Simulation summary

AuMnC2O6 in R-3 / PET-OMat-S (machine-learned potential) / volume of the unit cell (hexagonal axes) 344.0 Å³ / number of atoms in the cell 30
Zn2InOF5 in P21 / r²SCAN+rVV10 / conventional cell volume (18 atoms) 221.9 Å³ / volume per atom 12.33 Å³
Mn2Ag4GaSi in R-3m / PBE / conventional cell volume (hexagonal axes, 24 atoms) 394.4 Å³ / volume per atom 16.43 Å³
Ta4BeB in P4/nbm / r2SCAN / cell volume 169.3 Å³ / number of formula units Z 2
LaAcF6 in P21/m / PBEsol / cell volume V (Z = 2) 235.0 Å³
RbGeO6I in P312 / PBEsol / unit cell volume 141.4 Å³ / number of atoms in the cell 9
HfSnSe4 in P-1 / rVV10 / volume of the unit cell (Z = 1) 160.0 Å³
WCuSi in P4/nmm / r2SCAN / volume of the unit cell (Z = 26) 1037 Å³
CaCu2O3 in Pmma / r²SCAN+U / volume of the unit cell (Z = 2) 142.4 Å³
Ti2TaAl in Fm-3m / PBEsol / unit cell volume 261.0 Å³ / number of atoms in the cell 16
Cs2OsCdH6 in Fm-3m / r2SCAN / cell volume 772.4 Å³ / number of atoms in the cell 40
akimotoite (magnesium metasilicate) in R-3 / r2SCAN / conventional cell volume (hexagonal axes) 262.8 Å³ / number of atoms in the cell 30
SrPd2Sn2 in C2/m / r2SCAN / conventional cell volume (10 atoms) 239.0 Å³
Ca3YAu4 in Im-3m / r2SCAN / volume of the unit cell (16 atoms) 370.6 Å³
SrZnBiSb in I4/mmm / PBEsol / volume of the conventional unit cell 442.5 Å³ / number of atoms in the cell 16
PbTiSnO6 in P42nm / r²SCAN+rVV10 / unit-cell volume 216.7 Å³ / number of formula units Z 2
HgBr2 in C2/m / r²SCAN+rVV10 / unit-cell volume 189.5 Å³ / number of atoms in the cell 6
Y3Lu3Ru4Ni2 in I4/mmm / HISS / conventional cell volume 450.1 Å³ / number of formula units Z 2 / volume per atom 18.75 Å³
Ta4Ti3 in P6/mmm / HSE06 / cell volume 124.4 Å³ / number of formula units Z 1 / volume per atom 17.78 Å³
ClBr in P21/c / PET-OMAD-S+D3(BJ) (machine-learned potential) / unit cell volume (Z = 4) 220.9 Å³ / volume per atom 27.61 Å³
GeBiSbSe4 in R3m / rVV10 / unit cell volume (hexagonal axes) 583.9 Å³ / number of formula units Z 3
Fr3Be2F8 in R-3m / r2SCAN / unit cell volume (hexagonal axes, 39 atoms) 751.9 Å³
Pt4Sn3Sb2Se3 in R3 / r2SCAN / volume of the conventional unit cell (hexagonal axes) 775.8 Å³ / number of atoms in the cell 36
Pt5Se4 in P21/c / HSE06 / volume of the conventional unit cell 333.4 Å³ / number of atoms in the cell 18
Sc6AsN2S3 in C2/m / r2SCAN / unit-cell volume 384.7 Å³ / number of atoms in the cell 24
Y2ThMn4Ge4 in I4/mmm / r2SCAN / cell volume V (Z = 2) 429.2 Å³
Ca2CdNi2 in Immm / PET-OMat-S (machine-learned potential) / unit cell volume (10 atoms) 208.6 Å³
Ba2TiSnO6 in Fm-3m / vdW-DF2 / volume of the unit cell 591.8 Å³ / number of formula units Z 4
Sn4SeS4 in I4/m / MACE-MPA-0 (machine-learned potential) / cell volume (Z = 2) 461.2 Å³
α-carbon tetrafluoride in C2/c / MACE-MPA-0+D3(BJ) (machine-learned potential) / cell volume V (Z = 4) 304.7 Å³
ScAlN2 in P3m1 / PBEsol / unit cell volume 49.06 Å³ / number of formula units Z 1 / volume per atom 12.27 Å³
Ti2TaNb in P4/mmm / r2SCAN / cell volume V 70.80 Å³ / number of formula units Z 1 / volume per atom 17.70 Å³